DFT results

According to PET-OMat-S (machine-learned potential), Fe3Co2Ni (No. 123) has a unit-cell volume (6 atoms) of 68.71 Å³.
At the r²SCAN level, Li3Rh2H9 (No. 164) shows a unit-cell volume (Z = 1) of 114.1 Å³.
According to RPBE, Rb2Pd3Se4 (No. 70) has a cell volume of 2269 Å³ and a number of atoms in the cell of 72.
According to r2SCAN+rVV10, CeTe2Se (No. 63) has a cell volume of 468.2 Å³, a number of formula units Z of 4 and a volume per atom of 29.26 Å³.
According to rev-vdW-DF2, HfSiC2 (Pmm2) has a cell volume V (4 atoms) of 49.72 Å³ and a volume per atom of 12.43 Å³.
At the HSEsol level, Sr2Ni3RuGe4 (No. 21) shows a volume of the unit cell (Z = 2) of 349.8 Å³.
According to PBEsol, KYS2 (No. 166) has a unit cell volume (hexagonal axes, 12 atoms) of 299.5 Å³.
At the r²SCAN level, NaAlH3BP2O10 (No. 15) shows a unit cell volume (Z = 4) of 666.0 Å³ and a volume per atom of 9.250 Å³.